Task: estimate the DFT-r2SCAN result for SrCuAlSe3 [P21/m].
Answer: average Bader charge of Sr 1.51 e, average Bader charge of Cu 0.27 e, average Bader charge of Al 2.21 e and average Bader charge of Se -1.33 e

Q: What does DFT-r2SCAN give for Y2Pt4Al3Ge [P-4m2]?
A: The average Bader charge of Y is 1.82 e, the average Bader charge of Pt is -2.36 e, the average Bader charge of Al is 1.91 e and the average Bader charge of Ge is 0.09 e.

Q: What does r2SCAN+U give for AgCu2TeO6 [C2/c, monoclinic]?
A: The average Bader charge of Ag is 1.01 e, the average Bader charge of Cu is 1.24 e, the average Bader charge of Te is 3.33 e and the average Bader charge of O is -1.14 e.

Q: What does DFT-r2SCAN give for FeCo7Ni2 [P-1]?
A: The average Bader charge of Fe is 0.34 e, the average Bader charge of Co is 0.01 e and the average Bader charge of Ni is -0.22 e.

Q: What does DFT-r2SCAN give for Sr2YSnO6 [P21/c]?
A: The average Bader charge of Sr is 1.62 e, the average Bader charge of Y is 2.20 e, the average Bader charge of Sn is 2.56 e and the average Bader charge of O is -1.33 e.

Q: What does DFT-r2SCAN give for GdPt2Sn [P6_3/mmc, hexagonal]?
A: The average Bader charge of Gd is 1.71 e, the average Bader charge of Pt is -1.16 e and the average Bader charge of Sn is 0.62 e.

Task: estimate the DFT-r2SCAN result for TlScF4 [C2/c, monoclinic].
Answer: average Bader charge of Tl 0.88 e, average Bader charge of Sc 2.26 e and average Bader charge of F -0.79 e

Q: What does r2SCAN+rVV10 give for Sc3In3TiSe8 [R-3m, rhombohedral]?
A: The average Bader charge of Sc is 1.77 e, the average Bader charge of In is 0.71 e, the average Bader charge of Ti is 1.73 e and the average Bader charge of Se is -1.15 e.